Crystal	Space group	Theory	Remark	Result
Hf2CoNi	Amm2, #38	DFT (r2SCAN)	-	magnetic moment 0.00 μB per formula unit
Co3PtCu2	P-3m1, #164	DFT (r2SCAN)	the magnetic order is undecided	magnetic moment per formula unit 6.01 μB
rock-salt SiC	Fm-3m	DFT (r2SCAN)	-	net magnetic moment 0.00 μB/formula unit
Hf8FeCoZn2	I4/mmm, #139	DFT (r2SCAN)	another spin order may be lower	magnetic moment 1.30 μB per formula unit
MoReTe4	P-6m2, #187	DFT (r2SCAN)	another spin order may be lower	magnetic moment 1.00 μB/formula unit
HfTaPd6	P63/mmc, #194	DFT (r2SCAN)	-	total spin moment per formula unit 0.00 μB
Re4Os2PdC	P-6m2, #187	DFT (r2SCAN)	-	magnetic moment per formula unit 0.00 μB
LiCd2Ga	Fm-3m, #225	DFT (r2SCAN)	-	total magnetic moment 0.00 μB per formula unit